Calculated properties

Within r2SCAN+rVV10+SOC, Ir1 Rh1 Sn1 Zn1 (F-43m, no. 216) is found to have a unit cell volume of 239.3 Å³ and a number of formula units Z of 4.
Ba1 Bi2 Mg1 (I4/mmm, no. 139) was studied in PBEsol, where its unit cell volume equals 529.6 Å³ and its number of formula units Z equals 4.